Simulation summary

MACE-MPA-0 (machine-learned potential) gives Ti6GaN in R-3 an elastic stiffness constant C44 of 38.54 GPa, a Hill-averaged Poisson ratio of 0.344, a v_L (polycrystal) of 5.947 km/s, a polycrystalline transverse sound velocity of 2.903 km/s and a Debye temperature Θ_D from the average sound velocity of 391.5 K.
r²SCAN shifted to the HSE06 gap gives cubic rubidium potassium manganese hydride RbK2MnH6 in No. 225 a static refractive index n(0) of 1.70, a high-frequency dielectric constant of 2.90, a real refractive index (589 nm) of 1.74, a photon energy hν at the 1 per micron onset of direct absorption of 4.25 eV, a calculated absorption threshold measured from the band-gap energy of 1.88 eV and a photon energy hν at the 10 per micron onset of direct absorption of 5.29 eV.
r²SCAN+rVV10 gives amorphous Si22C40H38 (at.%, density 1.772 g/cm³) (remark: a learned potential made the glass; this method failed its lab check; its conductivities tend to be low) a κ_AF at room temperature of 0.590 W/m·K and a coefficient of thermal diffusivity at room temperature of 0.357 mm²/s.
DFT-r2SCAN predicts that Ba2Zn3InGe4 in P-4m2 has a free-carrier plasma frequency of 4.58 eV, an RMS Fermi velocity of 9.36 ×10⁵ m/s, a figure of merit ρ_0λ of 25.8 ×10⁻¹⁶ Ω m², a minimum plasma frequency of 0.89 eV, a maximum Drude plasma frequency of 5.57 eV and a ρλ product along the best axis of 17.7 ×10⁻¹⁶ Ω m².
r²SCAN+SOC gives BeSnP2 in I-42d an intrinsic charge-carrier density (n_i, 600 K) of 5.6e+14 per cm³ and an intrinsic charge-carrier density (n_i, 900 K) of 5.5e+16 per cm³.
DFT-r2SCAN gives tetragonal SrPd2SnBi intermetallic in No. 129 an ε″ (interband, 0.5 eV) of 47, an ε″ (interband, 0.75 eV) of 35, an ε″ (interband, 1 eV) of 23, an ε″ (interband, 1.25 eV) of 21, an ε″ (interband, 1.5 eV) of 19 and an ε″ (interband, 2 eV) of 7.8.
DFT-r2SCAN predicts that monoclinic Ta3Nb3Pd2 intermetallic in No. 12 has a mean atoms-in-molecules (AIM) charge on Ta of 0.33 e, a mean atoms-in-molecules (AIM) charge on Nb of 0.47 e and a mean atoms-in-molecules (AIM) charge on Pd of -1.20 e.
DFT-r2SCAN gives tetragonal yttrium rhodium iridium germanide YRhIrGe2 in No. 129 an average Bader volume of Y of 15.2 Å3, an average Bader volume of Rh of 20.7 Å3, an average Bader volume of Ir of 21.1 Å3 and an average Bader volume of Ge of 15.4 Å3.
r²SCAN+U predicts that orthorhombic SrCoO2Br in No. 63 has a formation energy of -2.00 eV atom⁻¹.
DFT-r2SCAN predicts that tetragonal yttrium cobalt silver carbide Y2CoAgC in No. 123 has an electric field gradient V_zz at Y of -15.1 ×10²¹ V/m², an asymmetry parameter of the electric field gradient at Y of 0.18, an electric field gradient V_zz at Co of -7.80 ×10²¹ V/m², an asymmetry parameter of the electric field gradient at Co of 0.00, a Co quadrupolar coupling magnitude of 79.3 MHz and a highest ν_NQR(Co) of 17.0 MHz.
DFT-r2SCAN gives MnRhIr4 in C2/m a formation energy of -0.15 eV atom⁻¹.
r²SCAN with HSE06 band edges gives Y vacancy in YCo3O6 in C2/m (in equilibrium with the phases into which the crystal would decompose) a defect formation energy at the valence band maximum (q = -3) of 8.82 eV.